Q: What does r²SCAN+U give for triclinic Mn2MgSb4O12 (space group P1, triclinic)?
A: The electrons per atom (filled shells, Mn 3d) is 5.1, the band centre from the valence band top (filled shells, Mn 3d) is -2.70 eV, the electrons per atom (filled shells, Sb 5s) is 1.0, the band centre from the valence band top (filled shells, Sb 5s) is -8.45 eV, the electrons per atom (filled shells, Sb 5p) is 1.2 and the band centre from the valence band top (filled shells, Sb 5p) is -5.70 eV.

Task: estimate the optB88-vdW result for tetragonal PtIr3 (space group I4/mmm, tetragonal).
Answer: density of states within about 0.4 eV of the Fermi level 1.111 states/eV per atom